| compound | space group | system | theory | remark | result |
|---|---|---|---|---|---|
| Cu<sub>2</sub>S<sub>2</sub>SeSi | #44 | P<sub>Si</sub> defect, optimal growth conditions for forming the defect | r2SCAN with HSE06 band edges | - | defect formation energy ΔH<sub>D</sub>,q (q = +1, E<sub>F</sub> = E<sub>V</sub>) 1.45 eV; defect formation energy ΔH<sub>D</sub>,q (q = 0, E<sub>F</sub> = E<sub>V</sub>) 1.94 eV; defect formation energy ΔH<sub>D</sub>,q (q = -1, E<sub>F</sub> = E<sub>V</sub>) 2.82 eV; defect formation energy ΔH<sub>D</sub>,q (q = -2, E<sub>F</sub> = E<sub>V</sub>) 4.57 eV; defect formation energy ΔH<sub>D</sub>,q (q = -3, E<sub>F</sub> = E<sub>V</sub>) 5.91 eV |
| ZrF4 | P21/c | F vacancy, site 4e at 0.14 0.66 0.52, in the growth that favours it most | r2SCAN with HSE06 band edges | - | defect formation energy ΔH<sub>D</sub>,q (q = +1, E<sub>F</sub> = E<sub>V</sub>) -6.32 eV; defect formation energy ΔH<sub>D</sub>,q (q = 0, E<sub>F</sub> = E<sub>V</sub>) 0.66 eV |
| SnGeO4 | Cmmm | Tm atom occupying a Sn lattice site, in the growth that favours it most | r2SCAN with HSE06 band edges | further charges may be stable | defect formation energy ΔH<sub>D</sub>,q (q = 0, E<sub>F</sub> = E<sub>V</sub>) 3.01 eV; defect formation energy ΔH<sub>D</sub>,q (q = -1, E<sub>F</sub> = E<sub>V</sub>) 3.79 eV |
| strontium phosphide SrP<sub>2</sub> | #14 | Ge<sub>P</sub> defect, Wyckoff site 4e at 0.43, 0.6, 0.28, growth conditions giving the lowest defect formation energy | r2SCAN with HSE06 band edges | - | defect formation energy ΔH<sub>D</sub>,q (q = +1, E<sub>F</sub> = E<sub>V</sub>) 0.71 eV; defect formation energy ΔH<sub>D</sub>,q (q = 0, E<sub>F</sub> = E<sub>V</sub>) 1.00 eV; defect formation energy ΔH<sub>D</sub>,q (q = -1, E<sub>F</sub> = E<sub>V</sub>) 1.76 eV |